DFT results

Calculations on beta-HgS (F-43m) with Stillinger-Weber (force field) yield a volume of the conventional unit cell (Z = 4) of 201.0 Å³.